According to r2SCAN, Mg4TiRh5 in P4/mmm, #123 has a C11 of 231 GPa, a C12 of 106 GPa, a C13 of 97.8 GPa, a C33 of 208 GPa, a C44 of 76.5 GPa and a C66 of 82.7 GPa.

At the r²SCAN+rVV10 level, Y4RhTeSe2 in P2/m, #10 shows a C44 of 52.4 GPa, a C55 of 37.8 GPa, a C66 of 40.3 GPa, a C15 of -11.2 GPa, a C25 of 17.8 GPa and a C35 of -2.9 GPa.

At the r2SCAN level, Zr12ZnAl3 in P4/mmm shows a C11 of 151 GPa, a C12 of 76.0 GPa, a C13 of 75.6 GPa, a C33 of 150 GPa, a C44 of 71.7 GPa and a C66 of 73.2 GPa.

At the r2SCAN level, FeCoP4 in P2/m shows a C46 of -0.6 GPa.

According to r²SCAN+rVV10, C7H12O10SZn in Cc, #9 has a C44 of 12.6 GPa, a C55 of 4.7 GPa, a C66 of 6.8 GPa, a C15 of 4.2 GPa, a C25 of 2.4 GPa and a C35 of 1.7 GPa.

At the r2SCAN level, Ag2CO3 in P31c, #159 shows a C11 of 147 GPa, a C12 of 112 GPa, a C13 of 47.0 GPa, a C33 of 52.3 GPa, a C44 of 0.5 GPa and a C15 of 4.5 GPa.

According to r²SCAN+U, CuMn3(PO4)4 in Pm has a C46 of 1.6 GPa.

According to r²SCAN+rVV10, La6PdSe5 in C2/m, #12 has a C11 of 114 GPa, a C12 of 45.0 GPa, a C13 of 57.6 GPa, a C22 of 115 GPa, a C23 of 57.0 GPa and a C33 of 103 GPa.